crystal; space group; method; cell volume (Z = 1) [Å³]
Ta6BSi2; P-62m; PBE; 140.2